FeCH3PO3·H2O (P21, monoclinic) was studied in r2SCAN+rVV10, where its bulk modulus B_0 equals 24 GPa.

Within r2SCAN+U, the (110) surface of MgFeF4 (Cmmm) (ending in F over Mg, from the bulk band edges) is found to have a surface EA of 2.9 eV.

Within r2SCAN+rVV10, R-3m Sb(0001) on I41/amd WB(001) is found to have an interface separation energy of 1.42 J/m2, a shortest film–substrate distance of 2.35 Å and an interfacial contact potential of -0.342 eV.

La3CuSn3 (C2/m, monoclinic) was studied in DFT-r2SCAN, where its electronic density of states at the Fermi level N(E_F) equals 0.46 per eV per atom.

The 121Sb nuclear gamma resonance (NGR) spectrum of Y6SbAs3Se2 (C2/m, monoclinic) was studied in r2SCAN+rVV10, where its Sb isomer shift relative to InSb equals 1.59 mm/s, its Mössbauer quadrupole coupling of antimony equals -0.75 mm/s, its electric field gradient (EFG) V_zz at antimony nuclei equals 1.71 ×10²¹ V/m² and its electric field gradient asymmetry η at the antimony nucleus equals 0.22.

TiNiPt2Al2 (Amm2, orthorhombic) was studied in r2SCAN+rVV10 (remark: doubtful: it includes the strain energy of another functional's geometry), where its formation energy from the elements equals -0.8 eV/atom.

FeGeAsO (Pmc21, orthorhombic) was studied in DFT-r2SCAN, where its ħω_p equals 0.19 eV, its root-mean-square Fermi velocity equals 1.15 ×10⁵ m/s, its lowest plasma frequency ω_p equals 0.16 eV and its maximum Drude plasma frequency equals 0.21 eV.

HfTaNb4 (C2/m, monoclinic) was studied in DFT-r2SCAN, where its imaginary dielectric function ε_2 (interband only) at 3 eV equals 17 and its imaginary dielectric function ε_2 (interband only) at 5 eV equals 18.

Cs3Nb5O14 (P31m, trigonal) was studied in r2SCAN shifted to the HSE06 gap, where its refractive index n (λ → ∞) equals 1.85, its electronic part of the relative permittivity (ε_el) equals 3.41, its n at 589 nm equals 1.88, its birefringence Δn at long wavelengths equals 0.012, its refractive-index anisotropy at 589 nm equals 0.004 and its Abbe no. equals 33.

Cr4Mn6AlIn (P4/mmm, tetragonal) (superlattice, 1/1 stacking) was studied in optB86b-vdW, where its formation energy from the elements equals 0.0 eV/atom.

Within DFT-HSE06, K14Fe4O13 (P21/c, monoclinic) is found to have a calculated minimum direct energy gap of 3.41 eV.

Within DFT-HSE06, NaCaFe2Cl8 (P-1, triclinic) is found to have a calculated electronic band gap of 0.2 eV.

TiVAt6 (P-31m, trigonal) was studied in r2SCAN+rVV10 shifted to the HSE06 gap, where its refractive index n (λ → ∞) equals 2.92, its electronic part of the relative permittivity (ε_el) equals 8.51, its n at 589 nm equals 2.61, its birefringence Δn at long wavelengths equals 0.650, its refractive-index anisotropy at 589 nm equals 0.480 and its photon energy at which the direct absorption coefficient reaches 1 μm⁻¹ equals 1.32 eV.

Within r2SCAN+rVV10, the TiAl3(001)/Sc2Si2O7(110) interface (remark: this method failed a lab check: work of separation) is found to have an interface separation energy of 1.41 J/m2.

Within r2SCAN+rVV10, Si substituting for O in Mg2GeO4 (Fd-3m) (1 in 32) is found to have a substitution energy E_sub of 10.4 eV.

Pd12PtAu3 (P4/mmm, tetragonal) was studied in DFT-r2SCAN, where its Pt-projected spin moment magnitude from a calculation with spin-orbit coupling equals 0.39 μ_B and its net μ_spin (SOC) equals 3.05 μB per formula unit.